DFT results

BEEF-vdW predicts that VMn2 (space group I4/mmm) has a bulk modulus of 248 GPa. r²SCAN+rVV10 predicts that cubic Si(111) with a B1 KI(110) overlayer, fit 4 has a shortest distance across of 2.65 Å. B3LYP gives YAlTa2O8 (space group I-4) a theoretical band gap of 5.28 eV. PET-OMat-S (machine-learned potential) predicts that TaCo (space group No. 221) (-2% biaxial strain in the (001) plane) (remark: not the ground state) has a volume of 14.4 Å³/atom. DFT (r2SCAN) predicts that Zn₂Sn₃O₈ (space group No. 12) has a field gradient Vzz (Zn) of 2.31 ×10²¹ V/m², a field gradient's asymmetry (Zn) of 0.45, a quadrupole coupling size (Zn) of 6.83 MHz and a highest NQR line (Zn) of 1.97 MHz. DFT (PBEsol) gives NbPd₂Sn (space group No. 225) a density of states within about 0.2 eV of the Fermi level of 0.691 states/eV per atom and a mean Fermi velocity of 3.908 10⁵ m/s. r²SCAN+rVV10 gives RbBa4Sb3O (space group I4/mcm) a percent change of axes for 1 percent of volume (a) of 0.33 and a percent change of axes for 1 percent of volume (c) of 0.34. DFT (r2SCAN) predicts that La₂PtAg₃ (space group No. 25) has a colour CIELAB (L*) of 75, a colour CIELAB (a*) of 2, a colour CIELAB (b*) of 6 and a colour CIELAB (C*) of 7.